Computed values

| Compound | Symmetry | Case | Theory | Remark | Result | experimental value |
|---|---|---|---|---|---|---|
| Zr2Nb2CN | P2/m | - | GGA-PBEsol | - | mean bond length between the Nb site and its 3 nearest neighbours 2.176 angstrom | - |
| cubic AlP(110)/cubic Si(110), coincidence cell 2 | - | - | r2SCAN+rVV10 | this method missed its lab check | valence band offset of AlP with respect to Si -1.03 eV; conduction band offset of AlP with respect to Si 0.10 eV | the interface of AlP with Si: valence band offset = 1.35 eV (Si's edge is the higher) |
| MgZr4Co2In4 | P2/m | - | r²SCAN | - | compression modulus 90 GPa | - |
| anatase titanium dioxide | I41/amd | vacancy-H pair (Va_{Ti}–H_{i}) | r²SCAN | - | binding energy (Va_{Ti}⁻⁴ + H_{i}⁺¹ → (Va_{Ti}-H_{i})⁻³, positive = bound) 1.11 eV | - |
| C9H4OF4 | P1 | - | r2SCAN+rVV10 | - | Vzz(O) -18.7 ×10²¹ V/m²; ηQ(O) 0.98; abs(CQ) for O 11.5 MHz; frequency of the uppermost O NQR line 3.06 MHz | - |
| AgTiF6 | P-1 | - | HSE | - | calculated E_gap 3.05 eV | - |
| Sc2Au8Zn | Immm | - | r²SCAN | - | 3d-projected local density of states at the Fermi level per eV per scandium atom 0.73; 5d-projected local density of states at the Fermi level per eV per gold atom 0.057; 3d-projected local density of states at the Fermi level per eV per zinc atom 0.007 | - |
| K2N2SO5 | Pnma | - | r2SCAN+SOC | - | spin splitting ΔEVB 0.00 meV; spin-splitting parameter α of the valence band 0.00 eV Å; spin splitting ΔCB 0.00 meV; conduction-band spin-splitting coefficient α 0.00 eV Å | - |
| sodium barium ruthenium oxide NaBa2RuO6 | - | (110)-oriented slab, ~12 Å thick, outermost O replaced by N | GGA-PBEsol | - | workfunction 4.88 eV | - |
| TaMn2Pt intermetallic | P4/mmm | - | r²SCAN | - | abs(CQ) for Mn 10.2 MHz; frequency of the uppermost Mn NQR line 3.07 MHz | - |
| InAlAs2 channel with an a-Si0.9Ba0.1O1.9 dielectric | - | - | r2SCAN with hybrid band edges | a learned potential made the glass; this method failed its lab check | conduction band offset of Si0.9Ba0.1O1.9 with respect to InAlAs2 3.029 eV; valence band offset of InAlAs2 with respect to Si0.9Ba0.1O1.9 3.888 eV | - |
| Sr3P2 (strontium phosphide) | P-3m1 | - | HSE | - | calculated E_gap 1.36 eV | - |
| Pd2AuTe3 | P-3m1 | - | r²SCAN | - | distance between the nearest palladium and tellurium atoms 2.61 angstrom; distance between the nearest palladium and gold atoms 2.88 angstrom | - |
| NiO (nickel oxide) | Fm-3m | - | GGA-PBE | - | electronic dielectric constant 16.9 | electronic permittivity = 5.7 (298 K) |
| rubidium lanthanum bromide RbLa2Br7 | Cmmm | - | r2SCAN+rVV10 | - | calculated lowest direct bandgap 3.63 eV | - |
| beryllium cadmium lead arsenide BeCdPb2As4 | I-42m | (213) surface | r2SCAN+rVV10 | - | surface energy σ 0.70 J m⁻² | - |
| Sc3CoSn | P63/mmc | - | r²SCAN | - | shear elastic modulus 46.1 GPa; elastic modulus 114 GPa; Poisson coefficient 0.23; D_calc 4.97 g cm⁻³; B 70.5 GPa; AU 0.06 | - |
| MoP (molybdenum phosphide) | I41md | - | r²SCAN | - | critical temperature Tc (Coulomb pseudopotential μ* = 0.10) 5.1 K; critical temperature Tc (Coulomb pseudopotential μ* = 0.16) 1.9 K | - |
| Ti3LiAl2 intermetallic | Cmmm | - | GGA-PBEsol | - | average volume per atom 15.7 Å3/atom | - |
| C16H14CoN2O5 | P-1 | - | r2SCAN+rVV10 shifted to the HSE06 gap | - | n at 589 nm along the indicatrix axis 13° from the crystallographic c axis 1.58; 589 nm refractive index along an indicatrix axis inclined at 13° to b 1.89; refractive index n at 35° from [100] (λ = 589 nm) 2.01 | - |
| monoclinic Ga2O3(100)/tetragonal Ba2SnO4(001) | - | - | r2SCAN+rVV10 with HSE06 band edges | - | valence band offset of Ga2O3 with respect to Ba2SnO4 -0.89 eV; conduction band offset of Ga2O3 with respect to Ba2SnO4 -1.15 eV | - |
| Ni2PtCu5 intermetallic | I4/mmm | - | r²SCAN | - | Bader partial charge averaged over Ni sites -0.04 e; Bader partial charge averaged over Pt sites -0.68 e; Bader partial charge averaged over Cu sites 0.15 e | - |
| amorphous Ta64Si36 oxide | - | - | r2SCAN+rVV10 | a learned potential made the glass | Cahill-Pohl minimum thermal conductivity at 300 K 0.74 W/mK; Cahill–Pohl κ_min in the high-temperature limit 0.79 W/mK; speed of sound (longitudinal) 3.96 km/s; shear wave speed 2.30 km/s | - |
| amorphous SiO2/predominantly crystalline HfO2 with an oxide layer of 50% calcium and 50% sodium | - | - | r²SCAN | a learned potential made the glass | threshold-voltage change (ΔVTH) -1.185 V; thickness increase 1.787 angstrom; ΔE per cation vs. crystalline oxide -0.980 eV | - |
| Sc12Ni6Cu intermetallic | Im-3 | - | r²SCAN | - | Fermi-level density of states 1.01 per eV per atom | - |
| lithium manganese platinum oxide Li3MnPtO6 | C2 | - | r2SCAN shifted to the HSE06 gap | - | calculated E_onset − Eg 0.13 eV; direct absorption edge (α = 10 μm⁻¹) 0.79 eV; α_direct at λ = 589 nm 7.2 per μm; ideal solar cell efficiency for a 0.5 μm thick absorber with direct absorption only 18.0 % | - |
| TaNb4Se2S2 | C2/m | substitutional Br on the S site (Br_{S}), 1-in-6 replacement | GGA-PBEsol | - | energy of substitution 2.12 eV | - |
| calcium manganese plutonium oxide CaMn2PuO6 | Cm | - | r2SCAN+U | - | total magnetic moment per atom 1.20 Bohr magnetons per atom | - |
| Ag2CdGeO4 | I-4 | electrons as charge carriers | r2SCAN+SOC | The undoped crystal's own electrons and holes change the coefficient by 10 μV/K or more up to 10¹⁹ per cm³ at 300 K, up to 10²⁰ at 600 K and up to 10²⁰ at 900 K, and the second set's often at heavier doping and lower temperature too. Those values hang on the overlap, and on giving electrons and holes the same relaxation time. r2SCAN can close a real gap. HSE06 gives these bands a gap of 0.83 eV | (S²σ/τ)_max at T = 300 K 1.4 ×10¹⁰ W/(m K² s); (S²σ/τ)_max at T = 600 K 4.4 ×10¹⁰ W/(m K² s); (S²σ/τ)_max at T = 900 K 8.3 ×10¹⁰ W/(m K² s) | - |
| Mn3VCl8 | R-3m | - | HSE | - | calculated monolayer bandgap Eg 3.87 eV | - |
| ZnSnSbP | I212121 | - | r2SCAN+rVV10 | - | me* 0.07 m₀ | - |
| monoclinic Y2Si2O7(010) grown on tetragonal BaO2(110) | - | - | r2SCAN+rVV10 | - | separation work 1.41 J m⁻²; shortest interatomic distance across the interface 2.35 angstrom; interface dipole 0.578 eV | - |